{"compound": "tetragonal MgZrZn", "space_group": "No. 129", "method": "rev-vdW-DF2", "unit cell volume (Z = 2) [Å³]": 118.4}
{"compound": "orthorhombic K₂Au₃Ge₅", "space_group": "No. 72", "method": "PBE", "unit cell volume (Z = 4) [Å³]": 913.6, "volume per atom [Å³]": 22.84}
{"compound": "tetragonal TiCdAl₃₈Sb₄₀", "space_group": "No. 111", "method": "r²SCAN+rVV10", "unit cell volume [Å³]": 2348, "number of atoms in the cell": 80}
{"compound": "tetragonal Cu₂ZnGeTe₄", "space_group": "No. 82", "method": "MACE-MPA-0+D3(BJ) (machine-learned potential)", "unit cell volume (Z = 2) [Å³]": 431.9, "volume per atom [Å³]": 27.00}